Calculations on UO2Br2·3H2O [P21/c] with r²SCAN+rVV10 yield a theoretical band gap of 2.03 eV.
Calculations on Cu2MgGaS4 [I-42m] with r2SCAN yield a lightness (L*) of 40, a CIELAB a* of 0.00, a color parameter b* of -12 and a chroma (C*ab) of 12.
Calculations on CuMn2As2O8 [P-1] with PBEsol yield a theoretical band gap of 0.00 eV.
Calculations on ThHf2N4 [Cmcm] with r2SCAN yield a density of states at the Fermi level of 0.016 per eV per atom.
Calculations on manganese ditelluride [P-3m1] with rVV10 yield a softest optical mode frequency at q = 0 (negative if unstable) of 87.28 cm-1.
With r²SCAN + SOC, we obtain for electrons in CaZnTi2O6 [C2/c] a thermopower at 600 K for a doping level of 1e+18 cm⁻³ of -787 μV/K, a thermopower at 600 K for a doping level of 1e+19 cm⁻³ of -589 μV/K, a thermopower at 600 K for a doping level of 1e+20 cm⁻³ of -390 μV/K and a thermopower at 600 K for a doping level of 1e+21 cm⁻³ of -188 μV/K.
With r²SCAN+rVV10, we obtain for the ScS(100)/BaHfN2(001) interface a shortest nearest-neighbour distance across the interface of 2.02 angstrom and an interfacial dipole shift of 1.76 eV.
With TASK, we obtain for Ti2Rh2In [P4/mbm] a theoretical band gap of 0.00 eV.
Calculations on Pb2Rh2O7 [Fd-3m] with SCAN yield an average volume per atom of 11.9 Å^3/atom.
Calculations on Na2Li2NiTeO6 [C2] with r²SCAN+U yield a 2p-projected electron count per O site in the occupied bands of 5.2 and an occupied O 2p band center relative to the valence band maximum of -2.44 eV.
Calculations on V4CuAuC2 [P-6m2] with r2SCAN yield an electric field gradient Vzz at Cu of -4.59 ×10²¹ V/m², a copper electric field gradient (EFG) asymmetry parameter of 0.00, a size of the Cu NMR quadrupolar coupling CQ of 24.4 MHz, a Cu NQR frequency ν_NQR (highest line) of 12.2 MHz and a carbon electric field gradient (EFG) asymmetry parameter of 0.00.
Calculations on ordered Hf0.5Zr0.5Pd [Amm2] with r2SCAN yield a DOS at the Fermi level (SOC included) of 0.53 per eV per atom.
Calculations on Hf6GeSb2 [P-62m] with r2SCAN yield a Hf 5d contribution to N(EF) in states per eV per Hf atom of 0.38, a Ge 4s contribution to N(EF) in states per eV per Ge atom of 0.008, a Ge 4p contribution to N(EF) in states per eV per Ge atom of 0.047, a Sb 5s contribution to N(EF) in states per eV per Sb atom of 0.004 and a Sb 5p contribution to N(EF) in states per eV per Sb atom of 0.053.
With HSE06 + SOC, we obtain for mobile holes (h⁺) in Sc3OsC4 [C2/m] a maximum PF/τ at room temperature of 4.0 ×10¹⁰ W/(m K² s), a maximum PF/τ at 600 K of 10 ×10¹⁰ W/(m K² s) and a maximum PF/τ at 900 K of 15 ×10¹⁰ W/(m K² s).
With r2SCAN, we obtain for SrPd2SnSb [P4/nmm] a mean atoms-in-molecules (AIM) charge on Sr of 1.43 e, a mean atoms-in-molecules (AIM) charge on Pd of -0.75 e, a mean atoms-in-molecules (AIM) charge on Sn of 0.20 e and a mean atoms-in-molecules (AIM) charge on Sb of -0.12 e.
Calculations on the interface between IrRe and a-Al2O3 with r²SCAN with HSE06 band edges (remark: a learned potential made the glass; doubtful) yield a Schottky barrier Φp of 3.597 eV.
Calculations on wurtzite BeS [P63mc] with HSEsol yield a theoretical band gap of 4.42 eV. Experiment gives BeS (F-43m) a band gap of 5.5 eV.
Calculations on Sc2Mn4Si3C3 [C2/c] with r2SCAN yield a mean atoms-in-molecules (AIM) charge on Sc of 1.62 e, a mean atoms-in-molecules (AIM) charge on Mn of 0.79 e, a mean atoms-in-molecules (AIM) charge on Si of -0.63 e and a mean atoms-in-molecules (AIM) charge on C of -1.50 e.
Calculations on Cd3Hg5S6Se2 [P3m1] with r2SCAN yield a softest optical mode frequency at q = 0 (negative if unstable) of 13.63 cm-1.
Calculations on K3CeY2Se6 [C2/m] (at 600 kelvin) with r²SCAN+rVV10 yield an intragranular κ_lat along the a axis (grain size 100 nm) of 1.9 W/mK, an intragrain lattice thermal conductivity along b for a grain size of 100 nm of 1.8 W/mK and an intragranular κ_lat along the c axis (grain size 100 nm) of 0.99 W/mK.
With r2SCAN, we obtain for Pd3Cu2Au3 [Pmmm] an optical dielectric constant (real part, 633 nm) of -8.1 and an imaginary part of the relative permittivity at 633 nm of 16.
With r2SCAN, we obtain for Sc3Zn8 [Immm] an unscreened Drude plasma energy of 4.90 eV, a lowest unscreened intraband plasma energy over electric-field directions of 3.42 eV, a lowest volume plasmon energy Ep of 13.52 eV, a LSPR quality factor −ε′/ε″ (λ = 633 nm) of 0.40, a solar absorptance of an opaque sample of 38 % and a VLT (10 nm film) of 37 %.
Calculations on ordered In0.75Al0.25Sb [P-43m] with r²SCAN + SOC (remark: The undoped crystal's own electrons and holes change the coefficient by 10 μV/K or more up to 10¹⁸ per cm³ at 600 K and up to 10¹⁹ at 900 K, and the second set's often at heavier doping and lower temperature too. Those values, of which some even have their sign reversed, hang on the gap, and on giving electrons and holes the same relaxation time. r2SCAN usually makes a gap too narrow. HSE06 gives these bands a gap of 0.60 eV) yield an undoped Seebeck coefficient at room temperature of -513 μV/K, an undoped Seebeck coefficient at 600 K of -250 μV/K and an undoped Seebeck coefficient at 900 K of -186 μV/K.
Calculations on Cu3WTe4 [P-43m] with r²SCAN+rVV10 yield a d(log moment)/d(log volume) of 2.62 and a bulk modulus B of 29.4 GPa.
With PET-OMat-S (machine-learned potential), we obtain for RuSn2 [I4/mcm] (+1.6% isotropic strain within the (100) plane) a softest optical mode frequency at q = 0 (negative if unstable) of 81.01 cm-1.
With HSE06, we obtain for a C_Al center in ScAl3C3 [P63/mmc] (on the 2c lattice site with fractional coordinates 1/3, 2/3, 0.25) (remark: further charges may be stable) an E(+/0) - E_VBM of 0.74 eV and an E_CBM - E(+/0) of 0.00 eV.
With AM05+U, we obtain for YIr2Ga2 [I4/mmm] a density of states within about 0.2 eV of the Fermi energy of 0.473 states/eV per atom.
With HSE06, we obtain for NiPd(BO3)2 [R-3] an electronic part of the relative permittivity (εel) of 5.50, a n of 2.34, a double refraction of 0.306, a reflectance in the transparent region below the gap of 0.162 and an electronic part of the polarisability (αel) of 12.9 Å³ per formula unit.
With HSE06, we obtain for N on S's site in HgCdS2 [Pmn21] (site 2a at 0 0.42 0.12) an E(3+/2+) - E_VBM of 0.23 eV and an E_CBM - E(3+/2+) of 1.01 eV.
With PET-OMat-S (machine-learned potential), we obtain for YScO2S [P4mm] an average volume per atom of 17.3 Å^3/atom.
With r²SCAN+rVV10 with HSE06 band edges, we obtain for a V_Sb center in ordered GaSb0.25As0.75 [P-43m] (under the most favorable growth conditions for the defect) (remark: further charges may be stable) a formation energy with the Fermi level at midgap of 2.57 eV.
Calculations on Ba2AgIrO6 [Fm-3m] with r2SCAN yield an O NQR frequency ν_NQR (highest line) of 2.02 MHz.